Simulation summary

CaAlSiN3 [Cc]; PBEsol, quasi-harmonic to first order, at constant pressure; PBEsol specific heat at constant pressure at 300 K 98.4 J/(mol K)
Y22Al23B18 [P-3m1]; a learned potential, harmonic, on a structure that the potential relaxed and DFT didn't; upper-to-lower edge frequency ratio of the lowest phonon band gap (machine-learning potential, 1 if no gap) 1; MLIP zero-point energy E_ZPE 53.8 meV per atom; harmonic lattice entropy at 298 K from ML force field phonons 1462 J/(mol K)